Q: What does r²SCAN give for SnSi₅Ge₆ in No. 156?
A: The cell volume (12 atoms) is 270.1 Å³.

Q: What does GGA-PBEsol give for Nb₂TiSi₂ in No. 127?
A: The unit-cell volume is 152.8 Å³ and the number of formula units Z is 2.